Computed values

Crystal	Symmetry	Functional	Remark	Magnetic moment per formula unit [μB]
monoclinic intermetallic Ni2Fe2Co2Pd	Pm	r2SCAN meta-GGA	another spin order may be lower	11.07